First-principles data

formula, space group, system, method, surface ionization energy [eV]
BaSrMn₂O₆(101̄2) surface, P6₃/mmc, "terminated by a half layer of O over Mn, from the bulk band edges", HSE06, 6.94
BeGeAsP(010) surface, Cc, "terminated by GeAs over BeP, from the bulk band edges", HSE06, 5.49
BaBi₂O₆(010) surface, Fddd, 6.1 Å thick film, HSEsol, 7.35
Li₂CeN₂(101̄1) surface, P3̄m1, 5.4 Å thick film, N12, 2.97
Sr2Fe2OSe2F2, I4/mmm, "(101) surface, ending in half a plane of Fe over Se, from the bulk band edges", HSE06, 5.51
In₂AlSb₃(001) surface, I4̄m2, "terminated by a half layer of In over Sb and Al, from the bulk band edges", HSE06, 4.64
Li₂CuF₄(010) surface, Pc, -, r2SCAN, 7.03
CsAgMoS₄(100) surface, P2, -, r²SCAN+rVV10, 5.66